- TiMo2 (I4/mmm): PET-OMAD-S (machine-learned potential) lowest optical phonon at the zone centre (negative if imaginary) 213.4 cm⁻¹, mean linear thermal expansion coefficient at 300 K 6.267 10⁻⁶/K, thermal expansion coefficient across the c axis at 300 K 4.850 10⁻⁶/K, thermal expansion coefficient along the c axis at 300 K 9.102 10⁻⁶/K, mean Grüneisen parameter at 300 K 1.441, heat capacity at constant pressure at 300 K 69.54 J/(mol K)
- YbAl2 (Fd-3m): PBEsol, quasi-harmonic to first order, at constant pressure heat capacity at constant pressure at 300 K by PBEsol 73.2 J/(mol K)
- BaAuAs (P63/mmc): PBEsol entropy at 298.15 K 139.92 J/(mol K)
- vacancy-ordered double perovskite cesium hexaiodotellurate (Cs2TeI6), element: Cs: PBEsol, harmonic ratio of the lowest phonon gap's upper edge to its lower (1 if there is no gap) by PBEsol 1.61, zero-point energy by PBEsol 11.3 meV per atom, vibrational entropy at 298 K by PBEsol 549.9 J/(mol K), mean frequency of Cs's vibrations by PBEsol 35 cm⁻¹, mean force constant of Cs by PBEsol 10 N/m, root-mean-square displacement of Cs along one axis at 0 K by PBEsol 0.0624 Å